When hexagonal CaRh6As4 (P-6m2, hexagonal) is calculated with r²SCAN, the Ca root mean square displacement (1D RMSD) at 0 K is 0.050 angstrom, the Rh root mean square displacement (1D RMSD) at 0 K is 0.036 angstrom and the As root mean square displacement (1D RMSD) at 0 K is 0.037 angstrom.
We ran r²SCAN+U on orthorhombic Cu2MnO4 (Fddd, orthorhombic) and found that its ΔEf is -1.1 eV per atom.
We ran PBE0 on N_O–Nb_Hf in monoclinic HfO2 (P2_1/c, monoclinic) and found that its E(0/3+) - E_VBM is 1.73 eV, its E(−/0) - E_VBM is 4.71 eV and its E(2−/−) - E_VBM is 5.28 eV.
When cubic Th6Mn23 (Fm-3m, cubic) is calculated with r²SCAN, the largest local moment is 3.82 Bohr magnetons, the saturation magnetization is 0.65 T, the spin polarization ratio at the Fermi energy (absolute value) is 2 % and the energy of the lowest non-ferromagnetic order relative to the ferromagnetic state is -238 meV per magnetic atom.
We ran GGA-PBEsol on a neutral V_Te center (3-fold site) in triclinic Ca2NiTe4O10Cl2 (P-1, triclinic) (38-atom host supercell) and found that its computed widest DOS gap near the Fermi level EF is 1.012 eV and its computed HOMO-LUMO energy gap ΔEHL is 0.106 eV.
When monoclinic Fe2Pd8In (C2/m, monoclinic) is calculated with r²SCAN, the shear modulus G is 53.3 GPa, the Young's modulus (Y) is 145 GPa, the transverse contraction ratio is 0.36, the crystallographic density Dx is 10.9 g/cm3, the bulk modulus under hydrostatic loading is 169 GPa and the AU is 1.0.
When rhombohedral Na2CeI6 (R-3, rhombohedral) is calculated with r²SCAN+rVV10 shifted to the HSE06 gap, the zero-frequency electronic refractive index is 2.12, the ε∞ is 4.48, the refractive index n (λ = 589 nm) is 2.48, the static electronic birefringence is 0.022, the Δn at 589 nm is 0.047 and the lowest photon energy with direct absorption coefficient α_dir ≥ 1 μm⁻¹ is 2.27 eV.
We ran r²SCAN+rVV10 on tetragonal BaLaO2Cl (P4mm, tetragonal) and found that its electron DOS effective mass is 0.57 mₑ, its Nc at 300 K is 1.1e+19 cm⁻³, its energy separation to the next conduction band is 1.74 eV, its hole mass is 4.7 mₑ, its hole density-of-states effective mass is 11 mₑ and its effective density of states at the valence band edge at 300 K is 8.8e+20 cm⁻³.